Simulation summary

r2SCAN+rVV10 predicts that Nb(110) deposited on C-terminated WC(0001) (remark: this method failed its lab check) has a work of separation of 8.07 J/m², a work of adhesion (at most twice the metal's surface energy) of 4.96 J/m² and a contact angle of 0 degrees.
r2SCAN+rVV10 gives Pd(111) deposited on YAlO3(100) (remark: this method failed a lab check: a work of adhesion's change between two substrates) a work of separation of 1.43 J/m², a work of adhesion (at most twice the metal's surface energy) of 1.43 J/m² and a contact angle of 104 degrees.
r2SCAN+rVV10 gives D022 NbGa3(112)/rock-salt NdN(100) (remark: this method failed a lab check: work of separation) a work of separation of 1.61 J/m².
r2SCAN+rVV10 gives cubic PbSe(110)/orthorhombic MgTe2O5(001) a work of separation of 0.331 J/m², a shortest distance across of 2.79 Å and an interface dipole of 0.365 eV.